First-principles data

Fr2NiCl4 [I4/mmm, no. 139]
functional: r²SCAN+U+rVV10
net spin moment: 0.00 μB/atom